DFT results

r²SCAN gives Zr2Co3Ni4 [Fmmm] a cell volume (36 atoms) of 461.5 Å³ and a volume per atom of 12.82 Å³.
r²SCAN gives K2LiOCl [P4/mmm] a unit cell volume of 105.8 Å³ and a number of formula units Z of 1.
r2SCAN+D3(BJ) gives CB₄Cl₆O [R3m] a unit cell volume (hexagonal axes) of 767.4 Å³ and a number of formula units Z of 3.
r²SCAN gives Ta₈In₅N₁₀ [P4/n] a unit-cell volume of 681.3 Å³, a number of atoms in the cell of 46 and a volume per atom of 14.81 Å³.
SevenNet-0 (machine-learned potential) gives BAl₃As₃Sb [Ima2] a cell volume V (32 atoms) of 706.7 Å³.
r²SCAN gives BiPrRa₂O₆ [R-3] a cell volume V (hexagonal axes) of 523.8 Å³ and a number of formula units Z of 3.
MS-PBEl predicts that V2AgGa [P4/mmm] has a volume of the conventional unit cell of 57.86 Å³, a number of atoms in the cell of 4 and a volume per atom of 14.47 Å³.
r²SCAN predicts that D03 YMg₃ has a conventional cell volume of 389.3 Å³, a number of formula units Z of 4 and a volume per atom of 24.33 Å³.